According to r2SCAN+rVV10, the tetragonal BaWO4 (001)/tetragonal BaSrTi2O6 (110) [perovskite (100)] interface has a work of separation W_sep of 1.19 J m-2, a shortest interatomic distance across the interface of 2.17 Å and an interfacial dipole of -0.673 eV.

At the r2SCAN+rVV10 level, the rhombohedral InSe (0001)/tetragonal LaOF (101) interface shows a work of separation W_sep of 0.38 J m-2, a shortest interatomic distance across the interface of 3.36 Å and an interfacial dipole of -0.12 eV.

According to r2SCAN+rVV10, the trigonal V6C5 (0001)/hexagonal C (0001) interface has a work of separation W_sep of 0.371 J m-2, a shortest interatomic distance across the interface of 2.99 Å and a contact potential difference V_CPD of 1.16 eV.

According to r2SCAN+rVV10, the bcc Ta (111)/rhombohedral BaSiF6 (11-20) interface (remark: this method failed a lab check: work of separation) has a work of separation W_sep of 0.579 J m-2.

According to r2SCAN+rVV10, the orthorhombic MoO3 (100)/rock-salt CdO (100) interface has a work of separation W_sep of 0.562 J m-2, a shortest interatomic distance across the interface of 2.51 Å and an interfacial dipole of 2.29 eV.

According to r2SCAN+rVV10, the cubic ZnSe (110)/cubic Li2S (110) interface has a work of separation W_sep of 1.10 J m-2, a shortest interatomic distance across the interface of 2.39 Å and an interfacial dipole of 1.27 eV.

According to r2SCAN+rVV10, Fd-3m Gd2Sn2O7(110) on Fd-3m Lu2Ti2O7(110) has a work of separation W_sep of 2.88 J m-2, a shortest interatomic distance across the interface of 1.95 Å and an interfacial dipole of -0.14 eV.

According to r2SCAN+rVV10, the C15 MgCu2 (100)/orthorhombic Ba2ZnSb2 (010) interface (remark: this method failed a lab check: work of separation) has a work of separation W_sep of 1.56 J m-2.

At the r2SCAN+rVV10 level, the hexagonal Tb (0001)/cubic PbSe (100) interface (remark: this method failed a lab check: work of separation) shows a work of separation W_sep of 2.13 J m-2.

According to r2SCAN+rVV10, the tetragonal PtS (110)/orthorhombic Cu2CdGeS4 (010) interface, lattice match 2 has a work of separation W_sep of 0.556 J m-2, a shortest interatomic distance across the interface of 2.20 Å and an interfacial dipole of 1.01 eV.

According to r2SCAN+rVV10, the rock-salt LiF (100)/cubic CaTe (100) interface has a work of separation W_sep of 0.263 J m-2, a shortest interatomic distance across the interface of 2.70 Å and an interfacial dipole of -1.28 eV.

At the r2SCAN+rVV10 level, polar orthorhombic hafnia-structured ZrO2 (100) covered by Bi (0001) (remark: this method failed a lab check: a work of adhesion's change between two substrates) shows a work of separation W_sep of 0.40 J m-2, a work of adhesion (lesser of the work of separation and twice the metal surface energy) of 0.40 J m-2 and a contact angle (CA) of 74 degrees.